DFT results

Crystal  Space group  Method  Volume of the conventional unit cell [Å³]  Number of formula units Z
Cr2SeTe  P4mm  DFT (LDA)  76.24  1
MoGe (molybdenum germanide)  P4/nmm  PET-OMAD-S (machine-learned potential)  59.62  2